Computed values

Calculations on MgPbSn4Se3S3 (space group P2/m) with AM05 (remark: doubtful: it includes the strain energy of another functional's geometry) yield an alloy formation enthalpy from the P2/m parent compounds MgPbSn<sub>4</sub>Se<sub>6</sub> and MgPbSn<sub>4</sub>S<sub>6</sub> of 9.175 meV atom⁻¹.